1. Ba2C2Cl in C2/c: MACE-MPA-0 (machine-learned potential) unit cell volume 530.1 Å³, number of formula units Z 4
2. Ti6MnCo in I4/mmm: PBEsol unit-cell volume 232.1 Å³, number of formula units Z 2, volume per atom 14.51 Å³
3. BTiN2Cl in I-4m2: vdW-DF-cx unit-cell volume (10 atoms) 119.7 Å³
4. In4Ga3BSb8 in P3m1: MS-B86bl conventional cell volume 493.1 Å³, number of formula units Z 1
5. Hf4TiSnSi2O16 in P-4m2: LDA volume of the unit cell (Z = 1) 272.3 Å³, volume per atom 11.35 Å³
6. HgIBr in Pna21: r²SCAN+rVV10 cell volume 439.9 Å³, number of atoms in the cell 12
7. CdSiGeO5 in C2/c: HSE06 unit cell volume 339.6 Å³, number of atoms in the cell 32
8. TiS in P-6m2: LAK unit cell volume (Z = 1) 30.57 Å³, volume per atom 15.28 Å³
9. BAlN2 in Cm: PBE unit cell volume 132.0 Å³, number of formula units Z 4, volume per atom 8.247 Å³
10. ordered Rb0.5K1.5OsO3 in P-3: r2SCAN unit cell volume 267.1 Å³, number of atoms in the cell 12
11. Pd6Al2P in P-62m: r2SCAN unit cell volume (9 atoms) 129.6 Å³
12. HfMoN2 in P312: PBEsol volume of the conventional unit cell (12 atoms) 128.3 Å³